Calculated properties

Crystal & Symmetry & Case & Functional & Remark & Energy of the pair relative to the two isolated defects [eV] \\
\hline
rhombohedral W$_{2}$Mo$_{2}$Si$_{6}$GeC$_{9}$ & R3m & middle impurity pair & rev-vdW-DF2 & doubtful: it includes the strain energy of another functional's geometry & -2.598 \\
Rh8Al7Sb & Fd-3m & far pair & hybrid DFT (HSE06) & doubtful: it includes the strain energy of another functional's geometry & -0.130 \\